Calculated properties

Ba3SrAu2O in Immm by PBEsol (remark: doubtful: the cell and its end members may not have kept one structure) → energy of mixing from Ba4Au2O and Sr4Au2O in the I4/mmm structure -14.47 meV/atom